{"formula": "Ti2Mn3Ge", "sg": "P6_3/mmc, No. 194", "xc": "r2SCAN meta-GGA", "unit-cell volume (Z = 2) [Å³]": 170.0}
{"formula": "TlSbS3", "sg": "Cmc21", "xc": "optB86b-vdW", "volume of the conventional unit cell (Z = 4) [Å³]": 485.4}
{"formula": "Nb2Mo2C3", "sg": "C2/m, No. 12", "xc": "DFT (PBEsol)", "unit cell volume [Å³]": 165.8, "number of formula units Z": 2}
{"formula": "CdCoO2", "sg": "P-4m2, No. 115", "xc": "DFT (PBEsol)", "volume of the unit cell [Å³]": 53.77, "number of atoms in the cell": 4, "volume per atom [Å³]": 13.44}
{"formula": "KHI2", "sg": "R-3m, No. 166", "xc": "r2SCAN meta-GGA", "volume of the unit cell (hexagonal axes) [Å³]": 552.3, "number of formula units Z": 3}
{"formula": "Ti8C3N", "sg": "P6_3mc, No. 186", "xc": "r2SCAN meta-GGA", "cell volume (24 atoms) [Å³]": 311.0}
{"formula": "Te", "sg": "Pm-3m, No. 221", "xc": "DFT (PBEsol)", "volume of the conventional unit cell [Å³]": 31.30, "number of atoms in the cell": 1, "volume per atom [Å³]": 31.30}
{"formula": "La3SnN2", "sg": "I4/mmm, No. 139", "xc": "AM05", "unit cell volume (Z = 2) [Å³]": 291.2}